- orthorhombic Ni(OH)F in Pmn2<sub>1</sub>: a study of an altermagnet's splitting in HSE06 (with PBE+U's k-mesh correction) average altermagnetic spin splitting (HSE06) 0.028 eV
- monoclinic CoVO(PO<sub>4</sub>) in C2/c: a test of r²SCAN+U's magnetic order (no splitting calculated) average altermagnetic spin splitting (HSE06) 0.000 eV
- K2Cu3O4 in C2/m: a test of r²SCAN's magnetic order (no splitting calculated) average altermagnetic spin splitting (HSE06) 0.000 eV
- FeOF in Pmn21: a study of an altermagnet's splitting in HSE06 (with r²SCAN+U's k-mesh correction) (remark: from a coarse k-mesh) average altermagnetic spin splitting (HSE06) 0.076 eV
- CuMoF4 in I41md: a study of an altermagnet's splitting in HSE06 (with r²SCAN+U's k-mesh correction) average altermagnetic spin splitting (HSE06) 0.012 eV
- tetragonal Ge<sub>2</sub>VO<sub>6</sub> in P4<sub>2</sub>/mnm: a study of an altermagnet's splitting in HSE06 (with r²SCAN+U's k-mesh correction) (remark: from a coarse k-mesh) average altermagnetic spin splitting (HSE06) 0.034 eV